Computed values

Co₃Pt₂Ga₈ in Cmmm | r2SCAN | states at the Fermi level per eV per atom of its element (Co 3d): 0.50 | states at the Fermi level per eV per atom of its element (Pt 5d): 0.17 | states at the Fermi level per eV per atom of its element (Ga 4s): 0.035 | states at the Fermi level per eV per atom of its element (Ga 4p): 0.18
ScZr₃Rh₄ in Pmmm | r2SCAN | states at the Fermi level per eV per atom of its element (Sc 3d): 0.41 | states at the Fermi level per eV per atom of its element (Zr 4d): 0.86 | states at the Fermi level per eV per atom of its element (Rh 4d): 0.61
AgAu₅Ge in P4/mmm | r2SCAN | states at the Fermi level per eV per atom of its element (Ag 4d): 0.039 | states at the Fermi level per eV per atom of its element (Au 5d): 0.091 | states at the Fermi level per eV per atom of its element (Ge 4s): 0.11 | states at the Fermi level per eV per atom of its element (Ge 4p): 0.39
V5Si2P in I4/mcm | r2SCAN | states at the Fermi level per eV per atom of its element (V 3d): 1.07 | states at the Fermi level per eV per atom of its element (Si 3p): 0.086 | states at the Fermi level per eV per atom of its element (P 3p): 0.078
Cu₈Au₄Ga in Pmm2 | r2SCAN | states at the Fermi level per eV per atom of its element (Cu 3d): 0.089 | states at the Fermi level per eV per atom of its element (Au 5d): 0.068 | states at the Fermi level per eV per atom of its element (Ga 4s): 0.11 | states at the Fermi level per eV per atom of its element (Ga 4p): 0.35
Rh₆CuZn₅ in Immm | r2SCAN | states at the Fermi level per eV per atom of its element (Rh 4d): 1.24 | states at the Fermi level per eV per atom of its element (Cu 3d): 0.97 | states at the Fermi level per eV per atom of its element (Zn 3d): 0.028
Mg₇Ga₂Al₂ in C2/m | r2SCAN | states at the Fermi level per eV per atom of its element (Ga 4s): 0.11 | states at the Fermi level per eV per atom of its element (Ga 4p): 0.34 | states at the Fermi level per eV per atom of its element (Al 3p): 0.46
Sc₂MgAg₂Au₂In in P-4m2 | r2SCAN | states at the Fermi level per eV per atom of its element (Sc 3d): 1.03 | states at the Fermi level per eV per atom of its element (Ag 4d): 0.056 | states at the Fermi level per eV per atom of its element (Au 5d): 0.076 | states at the Fermi level per eV per atom of its element (In 5s): 0.031 | states at the Fermi level per eV per atom of its element (In 5p): 0.35
Pt3Ag7 in Amm2 | r2SCAN | states at the Fermi level per eV per atom of its element (Pt 5d): 0.41 | states at the Fermi level per eV per atom of its element (Ag 4d): 0.051
Ca₅Pd₂Ag in I4/mcm | r2SCAN | states at the Fermi level per eV per atom of its element (Ca 3d): 0.49 | states at the Fermi level per eV per atom of its element (Pd 4d): 0.089 | states at the Fermi level per eV per atom of its element (Ag 4d): 0.027
TiNiBi in Pmma | r2SCAN+rVV10 | states at the Fermi level per eV per atom of its element (Ti 3d): 0.79 | states at the Fermi level per eV per atom of its element (Ni 3d): 0.32 | states at the Fermi level per eV per atom of its element (Bi 6s): 0.033 | states at the Fermi level per eV per atom of its element (Bi 6p): 0.40
ScZn₁₁Ge in C2/m | r2SCAN | states at the Fermi level per eV per atom of its element (Sc 3d): 0.80 | states at the Fermi level per eV per atom of its element (Zn 3d): 0.007 | states at the Fermi level per eV per atom of its element (Ge 4s): 0.075 | states at the Fermi level per eV per atom of its element (Ge 4p): 0.22
CuTeSe3 in P-1 | r2SCAN+rVV10 | states at the Fermi level per eV per atom of its element (Cu 3d): 0.37 | states at the Fermi level per eV per atom of its element (Te 5s): 0.009 | states at the Fermi level per eV per atom of its element (Te 5p): 0.21 | states at the Fermi level per eV per atom of its element (Se 4p): 0.37
Sr₂CaLaIr in P4/mmm | r2SCAN | states at the Fermi level per eV per atom of its element (Sr 4d): 0.53 | states at the Fermi level per eV per atom of its element (Ca 3d): 0.61 | states at the Fermi level per eV per atom of its element (La 5d): 0.87 | states at the Fermi level per eV per atom of its element (La 4f): 0.041 | states at the Fermi level per eV per atom of its element (Ir 5d): 0.15
Y₂BC in C2/m | r2SCAN+rVV10 | states at the Fermi level per eV per atom of its element (Y 4d): 0.60 | states at the Fermi level per eV per atom of its element (B 2p): 0.14 | states at the Fermi level per eV per atom of its element (C 2p): 0.12
IrPd₂Al₂ in Cmmm | r2SCAN | states at the Fermi level per eV per atom of its element (Ir 5d): 0.094 | states at the Fermi level per eV per atom of its element (Pd 4d): 0.13 | states at the Fermi level per eV per atom of its element (Al 3p): 0.13
Li₂CuP in P6₃/mmc | r2SCAN | states at the Fermi level per eV per atom of its element (Cu 3d): 0.077 | states at the Fermi level per eV per atom of its element (P 3p): 0.17
YBi₂SbO₈ in Cmmm | r2SCAN | states at the Fermi level per eV per atom of its element (Y 4d): 0.033 | states at the Fermi level per eV per atom of its element (Bi 6s): 0.25 | states at the Fermi level per eV per atom of its element (Bi 6p): 0.009 | states at the Fermi level per eV per atom of its element (Sb 5s): 0.010 | states at the Fermi level per eV per atom of its element (Sb 5p): 0.033 | states at the Fermi level per eV per atom of its element (O 2p): 0.15
ZrTaCo₂Ir₂Zn₂ in P-4m2 | r2SCAN | states at the Fermi level per eV per atom of its element (Zr 4d): 0.33 | states at the Fermi level per eV per atom of its element (Ta 5d): 0.36 | states at the Fermi level per eV per atom of its element (Co 3d): 0.25 | states at the Fermi level per eV per atom of its element (Ir 5d): 0.22 | states at the Fermi level per eV per atom of its element (Zn 3d): 0.009
WCrB₂ in I-4m2 | r2SCAN | states at the Fermi level per eV per atom of its element (W 5d): 0.33 | states at the Fermi level per eV per atom of its element (Cr 3d): 0.62 | states at the Fermi level per eV per atom of its element (B 2p): 0.057
BaPtZn₂P in I4mm | r2SCAN | states at the Fermi level per eV per atom of its element (Ba 5d): 0.36 | states at the Fermi level per eV per atom of its element (Pt 5d): 0.22 | states at the Fermi level per eV per atom of its element (Zn 3d): 0.009 | states at the Fermi level per eV per atom of its element (P 3p): 0.35
Sn₄BiSb₅ in I4/mmm | r2SCAN+rVV10 | states at the Fermi level per eV per atom of its element (Sn 5s): 0.11 | states at the Fermi level per eV per atom of its element (Sn 5p): 0.24 | states at the Fermi level per eV per atom of its element (Bi 6s): 0.060 | states at the Fermi level per eV per atom of its element (Bi 6p): 0.39 | states at the Fermi level per eV per atom of its element (Sb 5s): 0.036 | states at the Fermi level per eV per atom of its element (Sb 5p): 0.43
CuInSn₂ in R3m | r2SCAN | states at the Fermi level per eV per atom of its element (Cu 3d): 0.070 | states at the Fermi level per eV per atom of its element (In 5s): 0.12 | states at the Fermi level per eV per atom of its element (In 5p): 0.26 | states at the Fermi level per eV per atom of its element (Sn 5s): 0.051 | states at the Fermi level per eV per atom of its element (Sn 5p): 0.36
La₄Pd₂Cu₅ in P2/m | r2SCAN | states at the Fermi level per eV per atom of its element (La 5d): 1.02 | states at the Fermi level per eV per atom of its element (La 4f): 0.099 | states at the Fermi level per eV per atom of its element (Pd 4d): 0.13 | states at the Fermi level per eV per atom of its element (Cu 3d): 0.075
Ca₃Ag₂ in Immm | r2SCAN | states at the Fermi level per eV per atom of its element (Ca 3d): 0.63 | states at the Fermi level per eV per atom of its element (Ag 4d): 0.030
Y5Rh4Ga in P4/mmm | r2SCAN | states at the Fermi level per eV per atom of its element (Y 4d): 0.35 | states at the Fermi level per eV per atom of its element (Rh 4d): 0.41 | states at the Fermi level per eV per atom of its element (Ga 4s): 0.037 | states at the Fermi level per eV per atom of its element (Ga 4p): 0.40
Sc₂TaMn₅B₂ in P4/mbm | r2SCAN | states at the Fermi level per eV per atom of its element (Sc 3d): 0.47 | states at the Fermi level per eV per atom of its element (Ta 5d): 0.28 | states at the Fermi level per eV per atom of its element (Mn 3d): 0.51 | states at the Fermi level per eV per atom of its element (B 2p): 0.099
Sr₂Pt₂In₃ in C2/m | r2SCAN | states at the Fermi level per eV per atom of its element (Sr 4d): 0.33 | states at the Fermi level per eV per atom of its element (Pt 5d): 0.19 | states at the Fermi level per eV per atom of its element (In 5s): 0.047 | states at the Fermi level per eV per atom of its element (In 5p): 0.43
Cu6AlSi in Pmm2 | r2SCAN | states at the Fermi level per eV per atom of its element (Cu 3d): 0.099 | states at the Fermi level per eV per atom of its element (Al 3p): 0.43 | states at the Fermi level per eV per atom of its element (Si 3p): 0.38
Sc3RhGa3 in C2/m | r2SCAN | states at the Fermi level per eV per atom of its element (Sc 3d): 0.59 | states at the Fermi level per eV per atom of its element (Rh 4d): 0.30 | states at the Fermi level per eV per atom of its element (Ga 4s): 0.015 | states at the Fermi level per eV per atom of its element (Ga 4p): 0.28
ScRhAs in P-62m | r2SCAN | states at the Fermi level per eV per atom of its element (Sc 3d): 0.72 | states at the Fermi level per eV per atom of its element (Rh 4d): 0.85 | states at the Fermi level per eV per atom of its element (As 4s): 0.034 | states at the Fermi level per eV per atom of its element (As 4p): 0.28
Sr₈RhPt₂ in C2/m | r2SCAN | states at the Fermi level per eV per atom of its element (Sr 4d): 0.42 | states at the Fermi level per eV per atom of its element (Rh 4d): 0.11 | states at the Fermi level per eV per atom of its element (Pt 5d): 0.061